Calculated properties

| crystal | space group | method | remark | result |
|---|---|---|---|---|
| SrYScTe4 | P2/m | HSE06+SOC | - | undoped Seebeck coefficient (best conducting, 600 K) -14 μV/K; undoped Seebeck coefficient (best conducting, 900 K) -38 μV/K; undoped Seebeck coefficient (second, 600 K) 236 μV/K; undoped Seebeck coefficient (second, 900 K) 136 μV/K; undoped Seebeck coefficient (third, 600 K) -114 μV/K; undoped Seebeck coefficient (third, 900 K) -169 μV/K |
| Ga5As3S3 | Pmm2 | r2SCAN+SOC | - | undoped Seebeck coefficient (900 K) -199 μV/K |
| Cd2K2O3 | P2_1/c | r2SCAN+SOC | The undoped crystal's own electrons and holes change the coefficient by 10 μV/K or more up to 10¹⁸ per cm³ at 900 K, and the second set's often at heavier doping and lower temperature too. Those values hang on the gap, and on giving electrons and holes the same relaxation time. r2SCAN usually makes a gap too narrow. HSE06 gives these bands a gap of 1.93 eV | undoped Seebeck coefficient (best conducting, 600 K) -734 μV/K; undoped Seebeck coefficient (best conducting, 900 K) -535 μV/K; undoped Seebeck coefficient (second, 600 K) -702 μV/K; undoped Seebeck coefficient (second, 900 K) -517 μV/K; undoped Seebeck coefficient (third, 600 K) -810 μV/K; undoped Seebeck coefficient (third, 900 K) -559 μV/K |
| ordered GeSe0.25S0.75 | Pm | r2SCAN+SOC | The undoped crystal's own electrons and holes change the coefficient by 10 μV/K or more up to 10¹⁹ per cm³ at 900 K, and the second set's often at heavier doping and lower temperature too. Those values hang on the gap, and on giving electrons and holes the same relaxation time. r2SCAN usually makes a gap too narrow. HSE06 gives these bands a gap of 1.05 eV | undoped Seebeck coefficient (best conducting, 600 K) -143 μV/K; undoped Seebeck coefficient (best conducting, 900 K) -45 μV/K; undoped Seebeck coefficient (second, 600 K) 109 μV/K; undoped Seebeck coefficient (second, 900 K) 29 μV/K; undoped Seebeck coefficient (third, 900 K) -149 μV/K |
| CuYBaTeSe2 | Cmcm | HSE06+SOC | - | undoped Seebeck coefficient (a, 900 K) -52 μV/K; undoped Seebeck coefficient (b, 600 K) -595 μV/K; undoped Seebeck coefficient (b, 900 K) -536 μV/K; undoped Seebeck coefficient (c, 600 K) 296 μV/K; undoped Seebeck coefficient (c, 900 K) 202 μV/K |
| BiLuO2 | R-3m | r2SCAN+SOC | The undoped crystal's own electrons and holes change the coefficient by 10 μV/K or more up to 10²¹ per cm³ at 300 K, up to 10²¹ at 600 K and up to 10²¹ at 900 K, and the second set's often at heavier doping and lower temperature too. Those values, of which some even have their sign reversed, hang on the overlap, and on giving electrons and holes the same relaxation time. r2SCAN can close a real gap. HSE06 gives these bands no gap | undoped Seebeck coefficient (a, 300 K) -3 μV/K; undoped Seebeck coefficient (a, 600 K) -1 μV/K; undoped Seebeck coefficient (a, 900 K) -2 μV/K; undoped Seebeck coefficient (c, 300 K) -104 μV/K; undoped Seebeck coefficient (c, 600 K) -149 μV/K; undoped Seebeck coefficient (c, 900 K) -172 μV/K |
| SnCuY3S7 | P6_3 | r2SCAN+SOC | - | undoped Seebeck coefficient (a, 900 K) -187 μV/K; undoped Seebeck coefficient (c, 900 K) -1044 μV/K |
| CsGeTaS5 | P-1 | r2SCAN+SOC | The undoped crystal's own electrons and holes change the coefficient by 10 μV/K or more up to 10¹⁸ per cm³ at 900 K, and the second set's often at heavier doping and lower temperature too. Those values hang on the gap, and on giving electrons and holes the same relaxation time. r2SCAN usually makes a gap too narrow. HSE06 gives these bands a gap of 1.70 eV | undoped Seebeck coefficient (600 K) -726 μV/K; undoped Seebeck coefficient (900 K) -540 μV/K |
| PdK4P2S8 | P-1 | r2SCAN+SOC | - | undoped Seebeck coefficient (best conducting, 900 K) -810 μV/K; undoped Seebeck coefficient (third, 900 K) 686 μV/K |
| 2H-tungsten(IV) selenide | - | HSE06+SOC | - | undoped Seebeck coefficient (900 K) -104 μV/K |
| platinum disulphide | R-3m | r2SCAN+SOC | The undoped crystal's own electrons and holes change the coefficient by 10 μV/K or more up to 10¹⁹ per cm³ at 900 K, and the second set's often at heavier doping and lower temperature too. Those values, of which some even have their sign reversed, hang on the gap, and on giving electrons and holes the same relaxation time. r2SCAN usually makes a gap too narrow. HSE06 gives these bands a gap of 1.55 eV | undoped Seebeck coefficient (600 K) -485 μV/K; undoped Seebeck coefficient (900 K) -340 μV/K |
| AlRb6Sb3 | P2_1/m | HSE06+SOC | - | undoped Seebeck coefficient (best conducting, 600 K) -686 μV/K; undoped Seebeck coefficient (best conducting, 900 K) -512 μV/K; undoped Seebeck coefficient (second, 600 K) -609 μV/K; undoped Seebeck coefficient (second, 900 K) -454 μV/K; undoped Seebeck coefficient (third, 600 K) -491 μV/K; undoped Seebeck coefficient (third, 900 K) -345 μV/K |
| pyrargyrite (silver orthothioantimonite) | R3c | r2SCAN+SOC | - | undoped Seebeck coefficient (600 K) -63 μV/K; undoped Seebeck coefficient (900 K) -9 μV/K |
| ZrP2Se6 | R3 | r2SCAN+SOC | - | undoped Seebeck coefficient (a, 900 K) 86 μV/K; undoped Seebeck coefficient (c, 900 K) -193 μV/K |
| hafnium(IV) sulfide | Fd-3m | HSE06+SOC | - | undoped Seebeck coefficient (900 K) -373 μV/K |
| ordered Sb2Te1.5Se1.5 | Cm | HSE06+SOC | - | undoped Seebeck coefficient (300 K) -7 μV/K; undoped Seebeck coefficient (600 K) 10 μV/K; undoped Seebeck coefficient (900 K) 26 μV/K |
| BiYCaSe4 | P2/m | r2SCAN+SOC | - | undoped Seebeck coefficient (best conducting, 600 K) -571 μV/K; undoped Seebeck coefficient (best conducting, 900 K) -392 μV/K; undoped Seebeck coefficient (second, 600 K) -438 μV/K; undoped Seebeck coefficient (second, 900 K) -359 μV/K; undoped Seebeck coefficient (third, 600 K) 1111 μV/K; undoped Seebeck coefficient (third, 900 K) 850 μV/K |
| PdNa2C2 | P-3m1 | r2SCAN+SOC | The undoped crystal's own electrons and holes change the coefficient by 10 μV/K or more up to 10¹⁹ per cm³ at 900 K, and the second set's often at heavier doping and lower temperature too. Those values hang on the gap, and on giving electrons and holes the same relaxation time. r2SCAN usually makes a gap too narrow. HSE06 gives these bands a gap of 1.49 eV | undoped Seebeck coefficient (600 K) -425 μV/K; undoped Seebeck coefficient (900 K) -290 μV/K |
| Cu3POSe3 | Cm | r2SCAN+SOC | The undoped crystal's own electrons and holes change the coefficient by 10 μV/K or more up to 10¹⁸ per cm³ at 600 K and up to 10¹⁹ at 900 K, and the second set's often at heavier doping and lower temperature too. Those values, of which some even have their sign reversed, hang on the gap, and on giving electrons and holes the same relaxation time. r2SCAN usually makes a gap too narrow. HSE06 gives these bands a gap of 1.28 eV | undoped Seebeck coefficient (third, 300 K) -161 μV/K; undoped Seebeck coefficient (third, 600 K) 9 μV/K; undoped Seebeck coefficient (third, 900 K) 61 μV/K |
| AuRhS2 | R-3m | HSE06+SOC | - | undoped Seebeck coefficient (900 K) -459 μV/K |
| ordered MgSiAs1.5P0.5 | C2 | HSE06+SOC | - | undoped Seebeck coefficient (900 K) -369 μV/K |
| Au2BaP4 | Fddd | r2SCAN+SOC | The undoped crystal's own electrons and holes change the coefficient by 10 μV/K or more up to 10¹⁸ per cm³ at 600 K and up to 10¹⁹ at 900 K, and the second set's often at heavier doping and lower temperature too. Those values hang on the gap, and on giving electrons and holes the same relaxation time. r2SCAN usually makes a gap too narrow. HSE06 gives these bands a gap of 0.74 eV | undoped Seebeck coefficient (300 K) 336 μV/K; undoped Seebeck coefficient (600 K) 197 μV/K; undoped Seebeck coefficient (900 K) 152 μV/K |
| zinc tetraphosphide | P4_12_12 | r2SCAN+SOC | The undoped crystal's own electrons and holes change the coefficient by 10 μV/K or more up to 10¹⁸ per cm³ at 900 K, and the second set's often at heavier doping and lower temperature too. Those values hang on the gap, and on giving electrons and holes the same relaxation time. r2SCAN usually makes a gap too narrow. HSE06 gives these bands a gap of 1.55 eV | undoped Seebeck coefficient (600 K) 164 μV/K; undoped Seebeck coefficient (900 K) 64 μV/K |
| B1 indium mononitride | - | r2SCAN+SOC | The undoped crystal's own electrons and holes change the coefficient by 10 μV/K or more up to 10¹⁹ per cm³ at 600 K and up to 10²⁰ at 900 K, and the second set's often at heavier doping and lower temperature too. Those values, of which some even have their sign reversed, hang on the gap, and on giving electrons and holes the same relaxation time. r2SCAN usually makes a gap too narrow. HSE06 gives these bands a gap of 0.96 eV | undoped Seebeck coefficient (300 K) -343 μV/K; undoped Seebeck coefficient (600 K) -112 μV/K; undoped Seebeck coefficient (900 K) -48 μV/K |
| disodium diselenide | P6_3/mmc | r2SCAN+SOC | The undoped crystal's own electrons and holes change the coefficient by 10 μV/K or more up to 10¹⁸ per cm³ at 600 K and up to 10¹⁹ at 900 K, and the second set's often at heavier doping and lower temperature too. Those values, of which some even have their sign reversed, hang on the gap, and on giving electrons and holes the same relaxation time. r2SCAN usually makes a gap too narrow. HSE06 gives these bands a gap of 1.27 eV | undoped Seebeck coefficient (600 K) -358 μV/K; undoped Seebeck coefficient (900 K) -234 μV/K |
| Bi2MgBa2 | Ibam | r2SCAN+SOC | The undoped crystal's own electrons and holes change the coefficient by 10 μV/K or more up to 10¹⁸ per cm³ at 600 K and up to 10¹⁹ at 900 K, and the second set's often at heavier doping and lower temperature too. Those values hang on the gap, and on giving electrons and holes the same relaxation time. r2SCAN usually makes a gap too narrow. HSE06 gives these bands a gap of 0.51 eV | undoped Seebeck coefficient (a, 300 K) -33 μV/K; undoped Seebeck coefficient (a, 600 K) 9 μV/K; undoped Seebeck coefficient (a, 900 K) -37 μV/K; undoped Seebeck coefficient (b, 300 K) 87 μV/K; undoped Seebeck coefficient (b, 600 K) -59 μV/K; undoped Seebeck coefficient (b, 900 K) -99 μV/K |
| ruthenium diboride | Pmmn | HSE06+SOC | - | undoped Seebeck coefficient (a, 300 K) 7 μV/K; undoped Seebeck coefficient (a, 600 K) 13 μV/K; undoped Seebeck coefficient (a, 900 K) 16 μV/K; undoped Seebeck coefficient (b, 300 K) 2 μV/K; undoped Seebeck coefficient (b, 600 K) 3 μV/K; undoped Seebeck coefficient (b, 900 K) 5 μV/K |
| AlY3C3 | Pmma | HSE06+SOC | - | undoped Seebeck coefficient (c, 300 K) 6 μV/K; undoped Seebeck coefficient (c, 600 K) 8 μV/K; undoped Seebeck coefficient (c, 900 K) 7 μV/K |
| Sb4S3 | R-3m | r2SCAN+SOC | The undoped crystal's own electrons and holes change the coefficient by 10 μV/K or more up to 10²⁰ per cm³ at 300 K, up to 10²¹ at 600 K and up to 10²¹ at 900 K, and the second set's often at heavier doping and lower temperature too. Those values, of which some even have their sign reversed, hang on the overlap, and on giving electrons and holes the same relaxation time. r2SCAN can close a real gap. HSE06 gives these bands no gap | undoped Seebeck coefficient (a, 300 K) 33 μV/K; undoped Seebeck coefficient (a, 600 K) 45 μV/K; undoped Seebeck coefficient (a, 900 K) 36 μV/K |
| PbIn4Sr3 | Cmcm | r2SCAN+SOC | The undoped crystal's own electrons and holes change the coefficient by 10 μV/K or more up to 10²⁰ per cm³ at 300 K, up to 10²¹ at 600 K and up to 10²¹ at 900 K, and the second set's often at heavier doping and lower temperature too. Those values hang on the overlap, and on giving electrons and holes the same relaxation time. r2SCAN can close a real gap. HSE06 gives these bands no gap | undoped Seebeck coefficient (300 K) 2 μV/K; undoped Seebeck coefficient (600 K) 3 μV/K; undoped Seebeck coefficient (900 K) 5 μV/K |
| NiTa2Se7 | C2/m | HSE06+SOC | - | undoped Seebeck coefficient (300 K) -7 μV/K; undoped Seebeck coefficient (600 K) -3 μV/K; undoped Seebeck coefficient (900 K) -2 μV/K |
| AuNa2Sb | Cmcm | HSE06+SOC | - | undoped Seebeck coefficient (a, 300 K) 266 μV/K; undoped Seebeck coefficient (a, 600 K) -72 μV/K; undoped Seebeck coefficient (a, 900 K) -134 μV/K; undoped Seebeck coefficient (b, 300 K) -429 μV/K; undoped Seebeck coefficient (b, 600 K) -229 μV/K; undoped Seebeck coefficient (b, 900 K) -70 μV/K |